Calculated properties

formula	symmetry	functional	atomic volume [Å³/atom]
Al2Au2S3Se	C2	r2SCAN meta-GGA	21.9